{"formula": "perovskite SrTaNO₂", "xc": "PET-MAD-S 1.6 (machine-learned potential)", "volume of the conventional unit cell [Å³]": 259.2, "number of atoms in the cell": 20}
{"formula": "CuMg₂O₃", "sg": "Immm", "xc": "r2SCAN+U+rVV10", "unit cell volume [Å³]": 111.2, "number of formula units Z": 2, "volume per atom [Å³]": 9.270}
{"formula": "CaSnP2O8", "sg": "C2/m", "xc": "HSE06", "volume of the conventional unit cell [Å³]": 307.1, "number of formula units Z": 2}
{"formula": "Mn₄CoZnN₂", "sg": "P6̄m2", "xc": "r2SCAN", "unit cell volume (Z = 1) [Å³]": 90.32}
{"formula": "TmHg₂Zn", "sg": "Fm3̄m", "xc": "PBEsol", "cell volume (Z = 4) [Å³]": 322.2, "volume per atom [Å³]": 20.14}
{"formula": "ordered HfGe₀.₅Si₀.₅Te", "sg": "P4̄m2", "xc": "PBEsol", "unit cell volume [Å³]": 126.5, "number of atoms in the cell": 6, "volume per atom [Å³]": 21.09}
{"formula": "Cd₄HgSTe₄", "sg": "R3m", "xc": "LDA", "unit-cell volume (hexagonal axes) [Å³]": 951.0, "number of formula units Z": 3, "volume per atom [Å³]": 31.70}
{"formula": "Hg₅ZnS₂Te₄", "sg": "P3m1", "xc": "PET-OMAD-S (machine-learned potential)", "volume of the conventional unit cell [Å³]": 363.4, "number of atoms in the cell": 12}
{"formula": "CeRuGe₅", "sg": "C2/m", "xc": "r2SCAN", "cell volume (Z = 4) [Å³]": 548.5}
{"formula": "Sr2AuCuAs2", "sg": "P-6m2", "xc": "WC", "volume of the unit cell [Å³]": 139.6, "number of formula units Z": 1}
{"formula": "Fe5Pd7", "sg": "C2/m", "xc": "r2SCAN", "unit cell volume [Å³]": 335.8, "number of formula units Z": 2}
{"formula": "Ti₃MoCo₂Ge₃", "sg": "Amm2", "xc": "BEEF-vdW", "cell volume [Å³]": 261.5, "number of atoms in the cell": 18}
{"formula": "Mg₃AuAg₂", "sg": "P4/mmm", "xc": "r2SCAN+SOC", "cell volume (Z = 1) [Å³]": 106.6}
{"formula": "SnBrF₃", "sg": "P4/mmm", "xc": "rev-vdW-DF2", "unit cell volume (Z = 2) [Å³]": 217.4, "volume per atom [Å³]": 21.74}
{"formula": "Ti₃Al", "sg": "I4/mmm", "xc": "PBE", "cell volume [Å³]": 134.0, "number of formula units Z": 2, "volume per atom [Å³]": 16.75}
{"formula": "TiVCN", "sg": "R3m", "xc": "LDA", "unit cell volume (hexagonal axes, 12 atoms) [Å³]": 107.2}
{"formula": "Sc₃SiTeSe", "sg": "Imm2", "xc": "PBEsol", "remark": "doubtful: it relaxed to a cell whose proportions differ from the given one's by over 8%", "unit-cell volume [Å³]": 256.0, "number of formula units Z": 2}
{"formula": "CrRu", "sg": "Pm-3m", "xc": "PET-OMat-S (machine-learned potential)", "unit cell volume [Å³]": 26.77, "number of atoms in the cell": 2}
{"formula": "Sc₂NbB₆", "sg": "P6/mmm", "xc": "TM", "cell volume V (9 atoms) [Å³]": 85.54}
{"formula": "Sr₅Ag", "sg": "P4/mmm", "xc": "PET-MAD-S 1.6 (machine-learned potential)", "volume of the conventional unit cell (6 atoms) [Å³]": 278.3, "volume per atom [Å³]": 46.39}
{"formula": "LiAg₂Ge", "sg": "Fm3̄m", "xc": "PBE", "volume of the unit cell (16 atoms) [Å³]": 265.9, "volume per atom [Å³]": 16.62}
{"formula": "tiemannite (HgSe)", "xc": "PBEsol", "unit cell volume [Å³]": 232.1, "number of atoms in the cell": 8}
{"formula": "Cs₂TiCl₆", "sg": "P3̄m1", "xc": "LDA", "cell volume V [Å³]": 235.6, "number of atoms in the cell": 9}
{"formula": "Tl3La2US6", "sg": "C2/m", "xc": "r2SCAN+rVV10", "conventional cell volume (Z = 2) [Å³]": 679.0}